## Ru(0001) on SnO(001) (litharge structure)
r²SCAN+rVV10 results
remark: this method failed its lab check
work of separation W$_{sep}$: 2.03 J m-2
interfacial work of adhesion (bounded above by 2γ of the metal): 2.03 J m-2
Young contact angle θ$_{Y}$: 112 deg

## cesium copper chloride CsCu$_{4}$Cl$_{7}$ (space group Pmn2$_{1}$)
r²SCAN+U+rVV10 results
Cu 3d contribution to N(E$_{F}$) in states per eV per Cu atom: 0.26
Cl 3p contribution to N(E$_{F}$) in states per eV per Cl atom: 0.083

## barium titanium sulfide Ba$_{3}$Ti$_{2}$S$_{6}$ (space group I4/mmm), ε$_{biax}$ = +1% in the (001) plane, all other strains zero
MACE-MPA-0 (machine-learned potential) results
lowest optical phonon frequency at Γ (imaginary shown as negative): 41.33 cm^-1

## F1 O3 Se1 Y1 (space group P2$_{1}$/m), zirconium substituting for yttrium (Zr$_{Y}$), optimal growth conditions for forming the defect
r²SCAN with HSE06 band edges results
E$_{form}$ at the VBM (q = +1): -1.57 eV
E$_{form}$ at the VBM (q = -1): 5.63 eV

## intermetallic ZrTi$_{5}$Ir$_{6}$ (space group Immm)
DFT (r2SCAN) results
N(E$_{F}$): 0.65 per eV per atom

## PdCuAu2 (space group P4/mmm)
DFT (r2SCAN) results
DOS at E$_{F}$ with SOC: 0.28 per eV per atom

## lithium iron fluoride LiFe$_{2}$F$_{6}$ (space group P4$_{2}$nm)
r²SCAN+U shifted to the HSE06 gap results
computed excess of the optical onset over the energy gap: 0.03 eV
linear absorption coefficient (direct transitions, 589 nm): 0.00 per μm
ideal PCE at 0.5 μm absorber thickness (direct transitions only): 6.3 %

## titanium lead carbide Ti$_{2}$PbC (space group P6$_{3}$/mmc)
DFT (r2SCAN) results
atomic volume: 15.6 A^3/atom

## glassy 50.4La$_{2}$O$_{3}$·17.6Al$_{2}$O$_{3}$·31.9HfO$_{2}$
DFT (r2SCAN) results
remark: a learned potential made the glass
static relative permittivity ε$_{r}$: 22.045

## CsTmS2 (space group R-3m), Tm vacancy, in the growth that favours it most
r²SCAN+rVV10 with HSE06 band edges results
remark: further charges may be stable
E$_{form}$ at the VBM (q = +3): 1.84 eV
E$_{form}$ at the VBM (q = +2): 2.28 eV
E$_{form}$ at the VBM (q = +1): 2.68 eV
E$_{form}$ at the VBM (q = 0): 4.12 eV
E$_{form}$ at the VBM (q = -1): 5.00 eV
E$_{form}$ at the VBM (q = -2): 6.11 eV

## Cr1 Ge1 Te3 (space group R$\bar{3}$), T/K = 300
r²SCAN+rVV10 results
median mean free path of heat-carrying phonons: 94 nm
median group velocity v$_{g}$ of the heat carriers: 2.0 km/s
τ$_{median}$ of heat-conducting phonons: 45 ps

## Ag1 As1 Sc2 Se2 (space group I$\bar{4}$m2), uniaxial strain ∥ [100]: +3%
DFT-PBEsol results
lowest optical phonon frequency at Γ (imaginary shown as negative): 19.73 cm^-1
ε$_{∞}$ (isotropic average): 8.185
directionally averaged long-wavelength refractive index: 2.861